DFT results

compound; symmetry; theory; plasma frequency ωp [eV]; vF,rms [×10⁵ m/s]; electrical resistivity times electron MFP [×10⁻¹⁶ Ω m²]; ωp,min [eV]; maximum Drude plasma frequency [eV]; ρλ product along the best axis [×10⁻¹⁶ Ω m²]
Ti2FeNiPt2Al2; P-4m2; r²SCAN; 3.43; 3.53; 15.3; 3.41; 3.47; 14.9